Co<sub>4</sub>Cu<sub>5</sub> (space group I4/mmm, no. 139) by SOGGA (remark: another spin order may be lower) => net magnetic moment 6.10 μB/formula unit
YCoPdSi<sub>2</sub> (space group I-4m2, no. 119) by DFT (r2SCAN) => net moment 0.00 μB per formula unit
Na<sub>2</sub>C<sub>12</sub>(BH<sub>4</sub>) (space group P3m1, no. 156) by r2SCAN+rVV10 => total magnetic moment 0.00 μB/formula unit
monoclinic vanadium ditelluride by rMS-RPBEl => total spin moment 1.35 μB/formula unit